With PBEsol, we obtain for Li2CdIn (F-43m) a conventional cell volume of 295.5 Å³ and a number of formula units Z of 4.

With PBE, we obtain for BaSrAs4O12 (P2/m) a conventional cell volume (18 atoms) of 245.0 Å³ and a volume per atom of 13.61 Å³.

With r2SCAN, we obtain for NiPd4Cu3 (Im-3m) a conventional cell volume (16 atoms) of 211.7 Å³.

Calculations on Be8Mn4Pd (I4/mmm) with PBE yield a conventional cell volume (Z = 2) of 263.9 Å³.

Calculations on Mo4InB2P (P-6m2) with r2SCAN yield a conventional cell volume of 111.5 Å³, a number of formula units Z of 1 and a volume per atom of 13.94 Å³.

With r2SCAN, we obtain for SrAcVTcO6 (P2_1/m) a conventional cell volume of 249.0 Å³ and a number of formula units Z of 2.

With r²SCAN+rVV10, we obtain for Hf2TeO6 (C2/c) a conventional cell volume (36 atoms) of 448.9 Å³.

Calculations on Rb2MgMnH6 (P-3m1) with r2SCAN yield a conventional cell volume of 154.7 Å³ and a number of formula units Z of 1.